Compound & Symmetry & System & Method & Remark & Cleaving energy [J/m2] \\
\hline
4H-PbI2 & - & isolated sheet, 3 layers & PBE+D3(BJ) & - & 0.21 \\
MgBrI & #156 & isolated sheet, 3 layers & PET-OMAD-S+D3(BJ) (machine-learned potential) & - & 0.34 \\
TaIrTe4 & Pmn21 & sheet, 2 layers & r2SCAN+D3(BJ) & - & 0.44 \\
BiNbCl & #156 & isolated sheet, 2 layers & LDA & - & 0.13 \\
ordered Sb2S1.5Se1.5 & #31 & isolated sheet, 1 layer & SevenNet-0+D3(BJ) (machine-learned potential) & - & 0.55 \\
ScAuSSe & #156 & isolated sheet, 3 layers & PBE+D3(BJ) & - & 0.46 \\
ordered In0.5Ga0.5S0.5Se0.5 & #160 & isolated sheet, 2 layers & SevenNet-0+D3(BJ) (machine-learned potential) & - & 0.29 \\
In3Se2S & #8 & isolated sheet, 2 layers & r2SCAN+D3(BJ) & - & 0.26 \\
Sb2SeTe2 & #160 & isolated sheet, 1 layer & PBE+D3(BJ) & - & 0.49 \\
SnTiHf2S8 & #8 & isolated sheet, 1 layer & PET-OMat-S+D3(BJ) (machine-learned potential) & - & 0.39 \\
Sn3SSe5 & #146 & isolated sheet, 1 layer & PBE+D3(BJ) & - & 0.35 \\
BN & #42 & isolated sheet, 2 layers & rev-vdW-DF2 & - & 0.37 \\
ReSTe & R3m & sheet, 1 layer & rev-vdW-DF2 & - & 0.54 \\
GaS & R-3m & sheet, 3 layers & rVV10 & - & 0.32 \\
ordered In0.5Ga0.5O & #156 & isolated sheet, 2 layers & PBE+D3(BJ) & doubtful & 0.32 \\
WSTe & #160 & isolated sheet, 4 layers & PBE+D3(BJ) & - & 0.87 \\
ordered SnSe0.75S1.25 & #8 & isolated sheet, 1 layer & PBE+D3(BJ) & - & 0.33 \\
ordered WS0.5Se1.5 & #12 & isolated sheet, 2 layers & PBE+D3(BJ) & - & 0.58 \\
ZrTiNTe2 & #160 & isolated sheet, 3 layers & PBE+D3(BJ) & - & 0.60 \\
Sb2S3 & #166 & isolated sheet, 1 layer & PET-OMAD-S+D3(BJ) (machine-learned potential) & - & 0.57 \\
SnSSe & #12 & isolated sheet, 2 layers & PET-MAD-S 1.6+D3(BJ) (machine-learned potential) & - & 0.31 \\
ZrSnS2Se2 & Pm & sheet, 2 layers & MACE-MPA-0+D3(BJ) (machine-learned potential) & - & 0.44 \\
CdCl2 & #166 & isolated sheet, 2 layers & PBEsol+D3(BJ) & - & 0.29 \\
PtSSe & #11 & isolated sheet, 1 layer & optB88-vdW & - & 0.42 \\